First-principles data

Q: What does r2SCAN give for Pd<sub>2</sub>Zn (I4/mmm)?
A: The electric field gradient V<sub>zz</sub> at Pd is 1.55 ×10²¹ V/m², the palladium electric field gradient (EFG) asymmetry parameter is 0.00, the absolute value of the nuclear quadrupole coupling constant of palladium is 24.8 MHz, the highest nuclear quadrupole resonance frequency of palladium is 7.44 MHz, the electric field gradient V<sub>zz</sub> at Zn is -0.87 ×10²¹ V/m² and the zinc electric field gradient (EFG) asymmetry parameter is 0.00.

Task: estimate the r2SCAN result for Hf<sub>6</sub>CoCu (I4/mmm).
Answer: electric field gradient V<sub>zz</sub> at Co -2.43 ×10²¹ V/m², cobalt electric field gradient (EFG) asymmetry parameter 0.00, absolute value of the nuclear quadrupole coupling constant of cobalt 24.7 MHz, highest nuclear quadrupole resonance frequency of cobalt 5.30 MHz, electric field gradient V<sub>zz</sub> at Cu -1.83 ×10²¹ V/m² and copper electric field gradient (EFG) asymmetry parameter 0.00

Q: What does r2SCAN give for GdYZn<sub>2</sub>As<sub>2</sub>O<sub>2</sub> (P4mm)?
A: The electric field gradient V<sub>zz</sub> at Gd is 14.9 ×10²¹ V/m², the gadolinium electric field gradient (EFG) asymmetry parameter is 0.00, the absolute value of the nuclear quadrupole coupling constant of gadolinium is 457 MHz, the highest nuclear quadrupole resonance frequency of gadolinium is 228 MHz, the electric field gradient V<sub>zz</sub> at Y is 9.05 ×10²¹ V/m² and the yttrium electric field gradient (EFG) asymmetry parameter is 0.00.

Q: What does r2SCAN give for MoNi3Pd3 (P63/m)?
A: The electric field gradient V<sub>zz</sub> at Mo is -1.73 ×10²¹ V/m², the molybdenum electric field gradient (EFG) asymmetry parameter is 0.00, the absolute value of the nuclear quadrupole coupling constant of molybdenum is 0.919 MHz, the highest nuclear quadrupole resonance frequency of molybdenum is 0.276 MHz, the electric field gradient V<sub>zz</sub> at Ni is -2.56 ×10²¹ V/m² and the nickel electric field gradient (EFG) asymmetry parameter is 0.93.

Q: What does r2SCAN+rVV10 give for Ba2ScInS5 (Cmc21)?
A: The electric field gradient V<sub>zz</sub> at Sc is 1.46 ×10²¹ V/m², the scandium electric field gradient (EFG) asymmetry parameter is 0.06, the absolute value of the nuclear quadrupole coupling constant of scandium is 7.78 MHz, the highest nuclear quadrupole resonance frequency of scandium is 1.67 MHz, the electric field gradient V<sub>zz</sub> at In is 11.1 ×10²¹ V/m² and the indium electric field gradient (EFG) asymmetry parameter is 0.76.

Q: What does r2SCAN give for ScF3 (R-3c)?
A: The electric field gradient V<sub>zz</sub> at Sc is -0.032 ×10²¹ V/m², the scandium electric field gradient (EFG) asymmetry parameter is 0.00, the absolute value of the nuclear quadrupole coupling constant of scandium is 0.173 MHz, the highest nuclear quadrupole resonance frequency of scandium is 0.037 MHz, the electric field gradient V<sub>zz</sub> at F is 5.69 ×10²¹ V/m² and the fluorine electric field gradient (EFG) asymmetry parameter is 0.03.

Q: What does r2SCAN give for LaY<sub>2</sub>MgN (P4/mmm)?
A: The electric field gradient V<sub>zz</sub> at Mg is -0.42 ×10²¹ V/m², the magnesium electric field gradient (EFG) asymmetry parameter is 0.00, the absolute value of the nuclear quadrupole coupling constant of magnesium is 2.03 MHz, the highest nuclear quadrupole resonance frequency of magnesium is 0.610 MHz, the electric field gradient V<sub>zz</sub> at N is -0.87 ×10²¹ V/m² and the nitrogen electric field gradient (EFG) asymmetry parameter is 0.00.

Q: What does r2SCAN+U+rVV10 give for V2Br3Cl (C2/m)?
A: The electric field gradient V<sub>zz</sub> at Cl is -3.02 ×10²¹ V/m², the chlorine electric field gradient (EFG) asymmetry parameter is 0.48, the absolute value of the nuclear quadrupole coupling constant of chlorine is 5.96 MHz and the highest nuclear quadrupole resonance frequency of chlorine is 3.09 MHz.

Task: estimate the r2SCAN+U result for Li3CrF6 (Pna21).
Answer: electric field gradient V<sub>zz</sub> at Cr 1.22 ×10²¹ V/m², chromium electric field gradient (EFG) asymmetry parameter 0.30, absolute value of the nuclear quadrupole coupling constant of chromium 4.44 MHz and highest nuclear quadrupole resonance frequency of chromium 2.25 MHz

Task: estimate the r2SCAN result for Nb<sub>5</sub>In<sub>2</sub> (C2/m).
Answer: electric field gradient V<sub>zz</sub> at In -5.86 ×10²¹ V/m², indium electric field gradient (EFG) asymmetry parameter 0.33, absolute value of the nuclear quadrupole coupling constant of indium 109 MHz and highest nuclear quadrupole resonance frequency of indium 18.1 MHz

Task: estimate the r2SCAN result for Mo<sub>2</sub>Rh<sub>6</sub>Pt (Fmmm).
Answer: electric field gradient V<sub>zz</sub> at Mo 2.04 ×10²¹ V/m², molybdenum electric field gradient (EFG) asymmetry parameter 0.59, absolute value of the nuclear quadrupole coupling constant of molybdenum 1.09 MHz and highest nuclear quadrupole resonance frequency of molybdenum 0.308 MHz

Q: What does r2SCAN give for NiPt<sub>2</sub> (Pnma)?
A: The electric field gradient V<sub>zz</sub> at Ni is 3.73 ×10²¹ V/m², the absolute value of the nuclear quadrupole coupling constant of nickel is 14.6 MHz and the highest nuclear quadrupole resonance frequency of nickel is 7.33 MHz.

Task: estimate the r2SCAN result for Ca<sub>2</sub>Pt<sub>6</sub>B (Fm-3m).
Answer: electric field gradient V<sub>zz</sub> at Ca 0.00 ×10²¹ V/m² and electric field gradient V<sub>zz</sub> at B 0.00 ×10²¹ V/m²

Q: What does r2SCAN give for KZrS2 (R-3m)?
A: The electric field gradient V<sub>zz</sub> at K is -2.90 ×10²¹ V/m², the potassium electric field gradient (EFG) asymmetry parameter is 0.00, the absolute value of the nuclear quadrupole coupling constant of potassium is 4.23 MHz, the highest nuclear quadrupole resonance frequency of potassium is 2.11 MHz, the electric field gradient V<sub>zz</sub> at Zr is -1.84 ×10²¹ V/m² and the zirconium electric field gradient (EFG) asymmetry parameter is 0.00.

Task: estimate the r2SCAN result for La<sub>8</sub>RuRh<sub>5</sub> (I-4).
Answer: electric field gradient V<sub>zz</sub> at Ru -10.6 ×10²¹ V/m², ruthenium electric field gradient (EFG) asymmetry parameter 0.00, absolute value of the nuclear quadrupole coupling constant of ruthenium 118 MHz and highest nuclear quadrupole resonance frequency of ruthenium 35.5 MHz

Q: What does r2SCAN+U+rVV10 give for Cs2MnI2Br4 (I4/mmm)?
A: The electric field gradient V<sub>zz</sub> at Cs is 2.94 ×10²¹ V/m², the cesium electric field gradient (EFG) asymmetry parameter is 0.00, the absolute value of the nuclear quadrupole coupling constant of cesium is 0.244 MHz, the highest nuclear quadrupole resonance frequency of cesium is 0.052 MHz, the electric field gradient V<sub>zz</sub> at Mn is 3.59 ×10²¹ V/m² and the manganese electric field gradient (EFG) asymmetry parameter is 0.00.

Q: What does r2SCAN+U give for ordered Sr<sub>0.25</sub>Ca<sub>0.75</sub>VO<sub>3</sub> (Pm)?
A: The electric field gradient V<sub>zz</sub> at Sr is -3.09 ×10²¹ V/m², the strontium electric field gradient (EFG) asymmetry parameter is 0.59, the absolute value of the nuclear quadrupole coupling constant of strontium is 22.8 MHz and the highest nuclear quadrupole resonance frequency of strontium is 3.69 MHz.

Task: estimate the r2SCAN result for RbLiSeO<sub>3</sub>·2H<sub>2</sub>O (P1).
Answer: electric field gradient V<sub>zz</sub> at Rb 4.51 ×10²¹ V/m², rubidium electric field gradient (EFG) asymmetry parameter 0.52, absolute value of the nuclear quadrupole coupling constant of rubidium 14.6 MHz, highest nuclear quadrupole resonance frequency of rubidium 7.60 MHz, electric field gradient V<sub>zz</sub> at Li 0.08 ×10²¹ V/m² and lithium electric field gradient (EFG) asymmetry parameter 0.55

Q: What does r2SCAN give for LaGdCu2O2Te2 (P4mm)?
A: The electric field gradient V<sub>zz</sub> at O is -1.03 ×10²¹ V/m², the oxygen electric field gradient (EFG) asymmetry parameter is 0.51, the absolute value of the nuclear quadrupole coupling constant of oxygen is 0.635 MHz and the highest nuclear quadrupole resonance frequency of oxygen is 0.182 MHz.

Task: estimate the r2SCAN result for ordered NbW<sub>1.5</sub>Mo<sub>1.5</sub> (Immm).
Answer: electric field gradient V<sub>zz</sub> at Nb 2.14 ×10²¹ V/m², niobium electric field gradient (EFG) asymmetry parameter 0.04, absolute value of the nuclear quadrupole coupling constant of niobium 16.5 MHz and highest nuclear quadrupole resonance frequency of niobium 2.76 MHz

Task: estimate the r2SCAN result for BaMg8Al4 (I4/mmm).
Answer: electric field gradient V<sub>zz</sub> at Al -0.64 ×10²¹ V/m², aluminum electric field gradient (EFG) asymmetry parameter 0.55, absolute value of the nuclear quadrupole coupling constant of aluminum 2.26 MHz and highest nuclear quadrupole resonance frequency of aluminum 0.643 MHz

Task: estimate the r2SCAN result for Y<sub>5</sub>MgPd<sub>6</sub> (Immm).
Answer: electric field gradient V<sub>zz</sub> at Mg -0.17 ×10²¹ V/m², magnesium electric field gradient (EFG) asymmetry parameter 0.67, absolute value of the nuclear quadrupole coupling constant of magnesium 0.810 MHz and highest nuclear quadrupole resonance frequency of magnesium 0.226 MHz

Task: estimate the r2SCAN result for NiRuSi (Pnma).
Answer: electric field gradient V<sub>zz</sub> at Ni 2.31 ×10²¹ V/m², nickel electric field gradient (EFG) asymmetry parameter 0.30, absolute value of the nuclear quadrupole coupling constant of nickel 9.06 MHz, highest nuclear quadrupole resonance frequency of nickel 4.60 MHz, electric field gradient V<sub>zz</sub> at Ru 3.65 ×10²¹ V/m² and ruthenium electric field gradient (EFG) asymmetry parameter 0.73

Q: What does r2SCAN give for Zr2GaP (P21/m)?
A: The electric field gradient V<sub>zz</sub> at Ga is -7.57 ×10²¹ V/m², the gallium electric field gradient (EFG) asymmetry parameter is 0.25, the absolute value of the nuclear quadrupole coupling constant of gallium is 31.3 MHz, the highest nuclear quadrupole resonance frequency of gallium is 15.8 MHz, the electric field gradient V<sub>zz</sub> at P is -2.75 ×10²¹ V/m² and the phosphorus electric field gradient (EFG) asymmetry parameter is 0.98.

Q: What does r2SCAN give for Sc<sub>4</sub>Co<sub>2</sub>CuGa (R-3m)?
A: The electric field gradient V<sub>zz</sub> at Co is -0.16 ×10²¹ V/m², the cobalt electric field gradient (EFG) asymmetry parameter is 0.00, the absolute value of the nuclear quadrupole coupling constant of cobalt is 1.68 MHz, the highest nuclear quadrupole resonance frequency of cobalt is 0.359 MHz, the electric field gradient V<sub>zz</sub> at Cu is 0.18 ×10²¹ V/m² and the copper electric field gradient (EFG) asymmetry parameter is 0.00.

Task: estimate the r2SCAN result for NiAlCr4S8 (F-43m).
Answer: electric field gradient V<sub>zz</sub> at Ni -15.7 ×10²¹ V/m², nickel electric field gradient (EFG) asymmetry parameter 0.00, absolute value of the nuclear quadrupole coupling constant of nickel 61.5 MHz, highest nuclear quadrupole resonance frequency of nickel 30.7 MHz, electric field gradient V<sub>zz</sub> at Al 0.40 ×10²¹ V/m² and aluminum electric field gradient (EFG) asymmetry parameter 0.00

Task: estimate the r2SCAN result for La<sub>2</sub>RhPdAs<sub>2</sub>O<sub>2</sub> (P-4m2).
Answer: electric field gradient V<sub>zz</sub> at La 8.25 ×10²¹ V/m², lanthanum electric field gradient (EFG) asymmetry parameter 0.12, absolute value of the nuclear quadrupole coupling constant of lanthanum 41.1 MHz, highest nuclear quadrupole resonance frequency of lanthanum 8.79 MHz, electric field gradient V<sub>zz</sub> at Rh 3.05 ×10²¹ V/m² and rhodium electric field gradient (EFG) asymmetry parameter 0.00

Q: What does r2SCAN give for Zr2Co2Sn (Cmmm)?
A: The electric field gradient V<sub>zz</sub> at Zr is -4.68 ×10²¹ V/m², the zirconium electric field gradient (EFG) asymmetry parameter is 0.05, the absolute value of the nuclear quadrupole coupling constant of zirconium is 19.9 MHz, the highest nuclear quadrupole resonance frequency of zirconium is 5.97 MHz, the electric field gradient V<sub>zz</sub> at Co is 4.32 ×10²¹ V/m² and the cobalt electric field gradient (EFG) asymmetry parameter is 0.91.

Task: estimate the r2SCAN result for V<sub>2</sub>CuAl (I4/mmm).
Answer: electric field gradient V<sub>zz</sub> at V -0.45 ×10²¹ V/m², vanadium electric field gradient (EFG) asymmetry parameter 0.00, absolute value of the nuclear quadrupole coupling constant of vanadium 0.563 MHz, highest nuclear quadrupole resonance frequency of vanadium 0.121 MHz, electric field gradient V<sub>zz</sub> at Cu -5.06 ×10²¹ V/m² and copper electric field gradient (EFG) asymmetry parameter 0.00

Q: What does r2SCAN give for MgSnTeO<sub>6</sub> (P321)?
A: The electric field gradient V<sub>zz</sub> at Mg is 0.28 ×10²¹ V/m², the magnesium electric field gradient (EFG) asymmetry parameter is 0.86, the absolute value of the nuclear quadrupole coupling constant of magnesium is 1.37 MHz, the highest nuclear quadrupole resonance frequency of magnesium is 0.370 MHz, the electric field gradient V<sub>zz</sub> at Sn is -3.86 ×10²¹ V/m² and the tin electric field gradient (EFG) asymmetry parameter is 0.06.

Task: estimate the r2SCAN+rVV10 result for Cu2HgSiTe3S (Cm).
Answer: electric field gradient V<sub>zz</sub> at Cu -2.04 ×10²¹ V/m², copper electric field gradient (EFG) asymmetry parameter 0.36, absolute value of the nuclear quadrupole coupling constant of copper 10.9 MHz, highest nuclear quadrupole resonance frequency of copper 5.55 MHz, electric field gradient V<sub>zz</sub> at Si -0.60 ×10²¹ V/m² and silicon electric field gradient (EFG) asymmetry parameter 0.33

Task: estimate the r2SCAN result for V<sub>6</sub>WAl<sub>2</sub> (P-31m).
Answer: electric field gradient V<sub>zz</sub> at Al 1.37 ×10²¹ V/m², aluminum electric field gradient (EFG) asymmetry parameter 0.00, absolute value of the nuclear quadrupole coupling constant of aluminum 4.86 MHz and highest nuclear quadrupole resonance frequency of aluminum 1.46 MHz